{"formula": "Zn₃(BO₃)₂", "sg": "P1̄", "case": "CB electrons", "xc": "r2SCAN+SOC", "Seebeck coefficient at 600 K (doping 1e+18 per cm³) [μV/K]": -481, "Seebeck coefficient at 600 K (doping 1e+19 per cm³) [μV/K]": -286, "Seebeck coefficient at 600 K (doping 1e+20 per cm³) [μV/K]": -116}
{"formula": "ordered Hg₀.₁₂₅Cd₀.₈₇₅Te", "sg": "F4̄3m", "case": "holes in the valence band", "xc": "r2SCAN+SOC", "remark": "The undoped crystal's own electrons and holes change the coefficient by 10 μV/K or more up to 10¹⁸ per cm³ at 900 K, and the second set's often at heavier doping and lower temperature too. Those values hang on the gap, and on giving electrons and holes the same relaxation time. r2SCAN usually makes a gap too narrow. HSE06 gives these bands a gap of 1.00 eV", "Seebeck coefficient at 600 K (doping 1e+18 per cm³) [μV/K]": 554, "Seebeck coefficient at 600 K (doping 1e+19 per cm³) [μV/K]": 361, "Seebeck coefficient at 600 K (doping 1e+20 per cm³) [μV/K]": 177, "Seebeck coefficient at 600 K (doping 1e+21 per cm³) [μV/K]": 55}
{"formula": "Zn2Mo3O8", "sg": "P63mc", "case": "holes", "xc": "r2SCAN+U+SOC", "remark": "The holes are so heavy that they may hop rather than move in bands, which the calculation assumes", "Seebeck coefficient at 600 K (doping 1e+18 per cm³) [μV/K]": 840, "Seebeck coefficient at 600 K (doping 1e+19 per cm³) [μV/K]": 642, "Seebeck coefficient at 600 K (doping 1e+20 per cm³) [μV/K]": 443, "Seebeck coefficient at 600 K (doping 1e+21 per cm³) [μV/K]": 245}
{"formula": "C₁₆H₂₀FeN₁₄S₂", "sg": "P1̄", "case": "CB electrons", "xc": "r2SCAN+SOC", "remark": "The electrons are so heavy that they may hop rather than move in bands, which the calculation assumes", "Seebeck coefficient at 600 K (doping 1e+18 per cm³) [μV/K]": -761, "Seebeck coefficient at 600 K (doping 1e+19 per cm³) [μV/K]": -563, "Seebeck coefficient at 600 K (doping 1e+20 per cm³) [μV/K]": -364, "Seebeck coefficient at 600 K (doping 1e+21 per cm³) [μV/K]": -162}
{"formula": "RbSbO₂", "sg": "C2/c", "case": "CB electrons", "xc": "HSE06+SOC", "Seebeck coefficient at 600 K (doping 1e+18 per cm³) [μV/K]": -582, "Seebeck coefficient at 600 K (doping 1e+19 per cm³) [μV/K]": -384, "Seebeck coefficient at 600 K (doping 1e+20 per cm³) [μV/K]": -194, "Seebeck coefficient at 600 K (doping 1e+21 per cm³) [μV/K]": -60}
{"formula": "ZnBe2Te3", "sg": "Cc", "case": "holes", "xc": "HSE06+SOC", "Seebeck coefficient at 600 K (doping 1e+18 per cm³) [μV/K]": 537, "Seebeck coefficient at 600 K (doping 1e+19 per cm³) [μV/K]": 340, "Seebeck coefficient at 600 K (doping 1e+20 per cm³) [μV/K]": 160, "Seebeck coefficient at 600 K (doping 1e+21 per cm³) [μV/K]": 55}
{"formula": "Cs₂LiScCl₆", "sg": "R3̄m", "case": "holes in the valence band", "xc": "r2SCAN+SOC", "Seebeck coefficient at 600 K (doping 1e+18 per cm³) [μV/K]": 785, "Seebeck coefficient at 600 K (doping 1e+19 per cm³) [μV/K]": 587, "Seebeck coefficient at 600 K (doping 1e+20 per cm³) [μV/K]": 392, "Seebeck coefficient at 600 K (doping 1e+21 per cm³) [μV/K]": 217}
{"formula": "Ta₂Mo₂O₁₁", "sg": "R3̄m", "case": "CB electrons", "xc": "r2SCAN+SOC", "Seebeck coefficient at 600 K (doping 1e+18 per cm³) [μV/K]": -569, "Seebeck coefficient at 600 K (doping 1e+19 per cm³) [μV/K]": -373, "Seebeck coefficient at 600 K (doping 1e+20 per cm³) [μV/K]": -190, "Seebeck coefficient at 600 K (doping 1e+21 per cm³) [μV/K]": -82}
{"formula": "ordered BiSbTe₁.₅Se₁.₅", "sg": "R3m", "case": "holes in the valence band", "xc": "r2SCAN+SOC", "remark": "The undoped crystal's own electrons and holes change the coefficient by 10 μV/K or more up to 10¹⁹ per cm³ at 300 K, up to 10²⁰ at 600 K and up to 10²⁰ at 900 K, and the second set's often at heavier doping and lower temperature too. Those values hang on the gap, and on giving electrons and holes the same relaxation time. r2SCAN usually makes a gap too narrow. HSE06 gives these bands a gap of 0.06 eV", "Seebeck coefficient at 600 K (doping 1e+20 per cm³) [μV/K]": 199}
{"formula": "Ti₃Sn₇O₂₀", "sg": "Cmmm", "case": "CB electrons", "xc": "HSE06+SOC", "Seebeck coefficient at 600 K (doping 1e+18 per cm³) [μV/K]": -661, "Seebeck coefficient at 600 K (doping 1e+19 per cm³) [μV/K]": -463, "Seebeck coefficient at 600 K (doping 1e+20 per cm³) [μV/K]": -271, "Seebeck coefficient at 600 K (doping 1e+21 per cm³) [μV/K]": -102}
{"formula": "ZnBe₃Te₄", "sg": "P4̄3m", "case": "holes in the valence band", "xc": "r2SCAN+SOC", "Seebeck coefficient at 600 K (doping 1e+18 per cm³) [μV/K]": 547, "Seebeck coefficient at 600 K (doping 1e+19 per cm³) [μV/K]": 351, "Seebeck coefficient at 600 K (doping 1e+20 per cm³) [μV/K]": 169, "Seebeck coefficient at 600 K (doping 1e+21 per cm³) [μV/K]": 56}
{"formula": "RhTaO₄", "sg": "I4₁md", "case": "holes in the valence band", "xc": "HSE06+SOC", "Seebeck coefficient at 600 K (doping 1e+18 per cm³) [μV/K]": 699, "Seebeck coefficient at 600 K (doping 1e+19 per cm³) [μV/K]": 500, "Seebeck coefficient at 600 K (doping 1e+20 per cm³) [μV/K]": 305, "Seebeck coefficient at 600 K (doping 1e+21 per cm³) [μV/K]": 128}
{"formula": "ZnSnSbAs", "sg": "R3m", "case": "holes in the valence band", "xc": "HSE06+SOC", "Seebeck coefficient at 600 K (doping 1e+18 per cm³) [μV/K]": 27, "Seebeck coefficient at 600 K (doping 1e+19 per cm³) [μV/K]": 219, "Seebeck coefficient at 600 K (doping 1e+20 per cm³) [μV/K]": 128}
{"formula": "ordered AgTe₀.₅S₀.₅", "sg": "Cmc2₁", "case": "CB electrons", "xc": "HSE06+SOC", "Seebeck coefficient at 600 K (doping 1e+18 per cm³) [μV/K]": -47, "Seebeck coefficient at 600 K (doping 1e+19 per cm³) [μV/K]": -54, "Seebeck coefficient at 600 K (doping 1e+20 per cm³) [μV/K]": -92, "Seebeck coefficient at 600 K (doping 1e+21 per cm³) [μV/K]": -45}
{"formula": "MgAlO(PO₄)", "sg": "P2₁/c", "case": "holes in the valence band", "xc": "HSE06+SOC", "Seebeck coefficient at 600 K (doping 1e+18 per cm³) [μV/K]": 802, "Seebeck coefficient at 600 K (doping 1e+19 per cm³) [μV/K]": 604, "Seebeck coefficient at 600 K (doping 1e+20 per cm³) [μV/K]": 406, "Seebeck coefficient at 600 K (doping 1e+21 per cm³) [μV/K]": 212}
{"formula": "cubic AlP", "case": "CB electrons", "xc": "r2SCAN+SOC", "Seebeck coefficient at 600 K (doping 1e+18 per cm³) [μV/K]": -550, "Seebeck coefficient at 600 K (doping 1e+19 per cm³) [μV/K]": -353, "Seebeck coefficient at 600 K (doping 1e+20 per cm³) [μV/K]": -170, "Seebeck coefficient at 600 K (doping 1e+21 per cm³) [μV/K]": -56}
{"formula": "K3HSe2O8", "sg": "C2/c", "case": "electrons", "xc": "r2SCAN+SOC", "Seebeck coefficient at 600 K (doping 1e+18 per cm³) [μV/K]": -518, "Seebeck coefficient at 600 K (doping 1e+19 per cm³) [μV/K]": -322, "Seebeck coefficient at 600 K (doping 1e+20 per cm³) [μV/K]": -144}
{"formula": "AgBiCr₄O₁₄", "sg": "I4", "case": "holes in the valence band", "xc": "r2SCAN+SOC", "remark": "The holes are so heavy that they may hop rather than move in bands, which the calculation assumes", "Seebeck coefficient at 600 K (doping 1e+18 per cm³) [μV/K]": 784, "Seebeck coefficient at 600 K (doping 1e+19 per cm³) [μV/K]": 586, "Seebeck coefficient at 600 K (doping 1e+20 per cm³) [μV/K]": 387, "Seebeck coefficient at 600 K (doping 1e+21 per cm³) [μV/K]": 182}
{"formula": "EuGe2-type SrGe₂", "case": "CB electrons", "xc": "HSE06+SOC", "Seebeck coefficient at 600 K (doping 1e+18 per cm³) [μV/K]": -33, "Seebeck coefficient at 600 K (doping 1e+19 per cm³) [μV/K]": -34, "Seebeck coefficient at 600 K (doping 1e+20 per cm³) [μV/K]": -40, "Seebeck coefficient at 600 K (doping 1e+21 per cm³) [μV/K]": -50}
{"formula": "Cu₂WSe₄", "sg": "P4̄2m", "case": "CB electrons", "xc": "r2SCAN+SOC", "remark": "The undoped crystal's own electrons and holes change the coefficient by 10 μV/K or more up to 10¹⁸ per cm³ at 900 K, and the second set's often at heavier doping and lower temperature too. Those values hang on the gap, and on giving electrons and holes the same relaxation time. r2SCAN usually makes a gap too narrow. HSE06 gives these bands a gap of 1.59 eV", "Seebeck coefficient at 600 K (doping 1e+18 per cm³) [μV/K]": -650, "Seebeck coefficient at 600 K (doping 1e+19 per cm³) [μV/K]": -452, "Seebeck coefficient at 600 K (doping 1e+20 per cm³) [μV/K]": -257, "Seebeck coefficient at 600 K (doping 1e+21 per cm³) [μV/K]": -92}
{"formula": "Tm₂S₃", "sg": "R3̄c", "case": "holes in the valence band", "xc": "HSE06 hybrid DFT", "Seebeck coefficient at 600 K (doping 1e+18 per cm³) [μV/K]": 690, "Seebeck coefficient at 600 K (doping 1e+19 per cm³) [μV/K]": 493, "Seebeck coefficient at 600 K (doping 1e+20 per cm³) [μV/K]": 302, "Seebeck coefficient at 600 K (doping 1e+21 per cm³) [μV/K]": 141}
{"formula": "Rb₂PbCr₂O₈", "sg": "R3̄m", "case": "holes in the valence band", "xc": "HSE06+SOC", "remark": "The holes are so heavy that they may hop rather than move in bands, which the calculation assumes", "Seebeck coefficient at 600 K (doping 1e+18 per cm³) [μV/K]": 811, "Seebeck coefficient at 600 K (doping 1e+19 per cm³) [μV/K]": 613, "Seebeck coefficient at 600 K (doping 1e+20 per cm³) [μV/K]": 414, "Seebeck coefficient at 600 K (doping 1e+21 per cm³) [μV/K]": 212}
{"formula": "Al₂CS", "sg": "I4̄2d", "case": "CB electrons", "xc": "r2SCAN+SOC", "Seebeck coefficient at 600 K (doping 1e+18 per cm³) [μV/K]": -452, "Seebeck coefficient at 600 K (doping 1e+19 per cm³) [μV/K]": -259, "Seebeck coefficient at 600 K (doping 1e+20 per cm³) [μV/K]": -114}
{"formula": "ScAuGe", "sg": "P6₃mc", "case": "CB electrons", "xc": "HSE06+SOC", "Seebeck coefficient at 600 K (doping 1e+18 per cm³) [μV/K]": -1, "Seebeck coefficient at 600 K (doping 1e+19 per cm³) [μV/K]": -2, "Seebeck coefficient at 600 K (doping 1e+20 per cm³) [μV/K]": -11, "Seebeck coefficient at 600 K (doping 1e+21 per cm³) [μV/K]": -55}
{"formula": "DyRh₃C", "sg": "Pm3̄m", "case": "holes in the valence band", "xc": "r2SCAN+SOC", "remark": "The undoped crystal's own electrons and holes change the coefficient by 10 μV/K or more up to 10²⁰ per cm³ at 300 K, up to 10²⁰ at 600 K and up to 10²¹ at 900 K, and the second set's often at heavier doping and lower temperature too. Those values, of which some even have their sign reversed, hang on the overlap, and on giving electrons and holes the same relaxation time. r2SCAN can close a real gap. In the DFT code and without spin-orbit coupling, HSE06 gives these bands no gap", "Seebeck coefficient at 600 K (doping 1e+18 per cm³) [μV/K]": -12, "Seebeck coefficient at 600 K (doping 1e+19 per cm³) [μV/K]": -12, "Seebeck coefficient at 600 K (doping 1e+20 per cm³) [μV/K]": -10, "Seebeck coefficient at 600 K (doping 1e+21 per cm³) [μV/K]": 25}
{"formula": "YSeS", "sg": "Immm", "case": "CB electrons", "xc": "HSE06+SOC", "Seebeck coefficient at 600 K (doping 1e+18 per cm³) [μV/K]": -660, "Seebeck coefficient at 600 K (doping 1e+19 per cm³) [μV/K]": -462, "Seebeck coefficient at 600 K (doping 1e+20 per cm³) [μV/K]": -265, "Seebeck coefficient at 600 K (doping 1e+21 per cm³) [μV/K]": -76}
{"formula": "BiGaZrO5", "sg": "C2/c", "case": "electrons", "xc": "r2SCAN+SOC", "Seebeck coefficient at 600 K (doping 1e+18 per cm³) [μV/K]": -698, "Seebeck coefficient at 600 K (doping 1e+19 per cm³) [μV/K]": -500, "Seebeck coefficient at 600 K (doping 1e+20 per cm³) [μV/K]": -304, "Seebeck coefficient at 600 K (doping 1e+21 per cm³) [μV/K]": -124}
{"formula": "GaGeAsS", "sg": "P3m1", "case": "CB electrons", "xc": "r2SCAN+SOC", "remark": "The undoped crystal's own electrons and holes change the coefficient by 10 μV/K or more up to 10¹⁸ per cm³ at 900 K, and the second set's often at heavier doping and lower temperature too. Those values hang on the gap, and on giving electrons and holes the same relaxation time. r2SCAN usually makes a gap too narrow. HSE06 gives these bands a gap of 1.50 eV", "Seebeck coefficient at 600 K (doping 1e+18 per cm³) [μV/K]": -625, "Seebeck coefficient at 600 K (doping 1e+19 per cm³) [μV/K]": -428, "Seebeck coefficient at 600 K (doping 1e+20 per cm³) [μV/K]": -242, "Seebeck coefficient at 600 K (doping 1e+21 per cm³) [μV/K]": -96}
{"formula": "cubic double perovskite Ba₂ZnWO₆", "case": "CB electrons", "xc": "r2SCAN+SOC", "Seebeck coefficient at 600 K (doping 1e+18 per cm³) [μV/K]": -751, "Seebeck coefficient at 600 K (doping 1e+19 per cm³) [μV/K]": -553, "Seebeck coefficient at 600 K (doping 1e+20 per cm³) [μV/K]": -355, "Seebeck coefficient at 600 K (doping 1e+21 per cm³) [μV/K]": -165}
{"formula": "scheelite-type SrMoO₄", "case": "CB electrons", "xc": "r2SCAN+SOC", "Seebeck coefficient at 600 K (doping 1e+18 per cm³) [μV/K]": -728, "Seebeck coefficient at 600 K (doping 1e+19 per cm³) [μV/K]": -530, "Seebeck coefficient at 600 K (doping 1e+20 per cm³) [μV/K]": -334, "Seebeck coefficient at 600 K (doping 1e+21 per cm³) [μV/K]": -156}
{"formula": "SnP₂S₆", "sg": "R3", "case": "CB electrons", "xc": "r2SCAN+SOC", "Seebeck coefficient at 600 K (doping 1e+18 per cm³) [μV/K]": -619, "Seebeck coefficient at 600 K (doping 1e+19 per cm³) [μV/K]": -424, "Seebeck coefficient at 600 K (doping 1e+20 per cm³) [μV/K]": -253, "Seebeck coefficient at 600 K (doping 1e+21 per cm³) [μV/K]": -114}
{"formula": "Y₃SbO₃", "sg": "C2/m", "case": "holes in the valence band", "xc": "HSE06+SOC", "Seebeck coefficient at 600 K (doping 1e+18 per cm³) [μV/K]": 605, "Seebeck coefficient at 600 K (doping 1e+19 per cm³) [μV/K]": 407, "Seebeck coefficient at 600 K (doping 1e+20 per cm³) [μV/K]": 214, "Seebeck coefficient at 600 K (doping 1e+21 per cm³) [μV/K]": 56}